First-principles data

Crystal & Symmetry & System & Functional & Remark & Result \\
\hline
Sc3SiS2 & Immm & - & r2SCAN & - & G-modulus 66 GPa; Young's modulus E 160 GPa \\
rock-salt KH(100) deposited on perovskite YScO$_3$(001), lattice match 2 & - & - & r2SCAN+rVV10 with HSE06 band edges & - & VBO (KH − YScO$_3$) 0.280 eV; CBO (KH − YScO$_3$) -1.52 eV \\
Ni$_3$IrGa & No. 14 & - & r2SCAN & - & calculated energy band gap 0.0 eV \\
LiInP2O7 & P21 & - & HSE06 & - & ε$_{inf}$ 2.53; refractive index 1.59; optical birefringence 0.016; electronic zero-frequency reflectivity R(0) 0.052; optical polarizability 11.2 Å³ per formula unit \\
NaBiWO$_4$(SeO$_4$) & No. 82 & - & r2SCAN & - & per-atom electron population of the occupied Bi(6s) states 1.8; Bi 6s-band center vs. VBM (occupied states) -7.59 eV; per-atom electron population of the occupied Bi(6p) states 1.1; Bi 6p-band center vs. VBM (occupied states) -4.07 eV; per-atom electron population of the occupied W(5d) states 3.1; W 5d-band center vs. VBM (occupied states) -3.65 eV \\
Sc$_3$InO & No. 221 & [111] axis strained uniaxially by +1.5% & LDA (VWN) & - & density of states within about 0.2 eV of the Fermi energy 0.682 states/eV per atom \\
LaSc$_2$Ga$_3$ & No. 123 & biaxially strained by +1.6% in the (001) plane & vdW-DF-cx & - & minimum optical phonon frequency ω$_{min}$ at the Γ point (imaginary modes negative) 75.48 cm⁻¹ \\
Li$_2$CeNpSe$_4$ & No. 10 & - & r2SCAN & - & VB1–VB2 splitting in the spin channel of the VBM 0.00 eV; energy separation between the spin-up and spin-down valence-band maxima 1.56 eV \\
Ba$_2$MgPt$_4$Sn$_3$ & No. 115 & - & r2SCAN & - & 450 nm reflectance 38 %; 550 nm reflectance 56 %; 633 nm reflectance 58 %; 650 nm reflectance 58 % \\
Sc3IrO7 & C2221 & - & HSE06 & - & ε$_{inf}$ 5.59; refractive index 2.36; optical birefringence 0.091; electronic zero-frequency reflectivity R(0) 0.165; optical polarizability 17.9 Å³ per formula unit \\
Mg$_3$WRh$_4$ & No. 139 & neutral W-on-Rh antisite defect, 32-site supercell & r2SCAN+SOC & - & density of states within about 0.4 eV of the Fermi energy 0.387 states/eV per atom \\
K$_2$CuAs & No. 63 & - & r2SCAN + spin-orbit coupling & The undoped crystal's own electrons and holes change the coefficient by 10 μV/K or more up to 10¹⁸ per cm³ at 900 K, and the second set's often at heavier doping and lower temperature too. Those values hang on the gap, and on giving electrons and holes the same relaxation time. r2SCAN usually makes a gap too narrow. HSE06 gives these bands a gap of 1.87 eV & intrinsic electrical conductivity divided by the relaxation time at 900 K 0.0025 ×10¹⁸ per Ω m s \\
C$_{16}$H$_{13}$N$_3$S & No. 2 & - & r2SCAN+rVV10 & - & band gap pressure coefficient -70.6 meV/GPa; calculated V(dE_g/dV) 0.82 eV; calculated logarithmic volume derivative of the minimum direct bandgap 0.99 eV; hydrostatic bulk modulus 11.6 GPa \\
NiAs-type chromium monotelluride & No. 194 & - & r2SCAN & - & ρ × λ (worst axis) 35.8 ×10⁻¹⁶ Ω m²; spin polarization of the current 100 % \\
La$_3$NiRh & No. 12 & - & r2SCAN & - & atomic volume 29 A^3/atom \\
AgNb$_3$O$_8$ & No. 72 & Ag-on-Nb antisite defect, on the 8j site with fractional coordinates 0.24, 0.23, 0 & r2SCAN with HSE06 band edges & - & relaxation energy for hole capture in charge state -3 0.59 eV; mean phonon energy E$_{ph}$ for capture of a hole by the -3 charge state 50 meV; lower limit of the Huang-Rhys parameter for hole capture at q = -3 11.8 \\